titanium tantalum sulfide Ti₂TaS₅ (P-3m1) by r2SCAN+rVV10 (remark: the magnetic order is undecided) => largest local moment 0.38 Bohr magnetons, J_s 0.02 T, Fermi-level spin polarization magnitude 25 %, E(lowest non-FM order) − E(FM) 0.0 meV per magnetic atom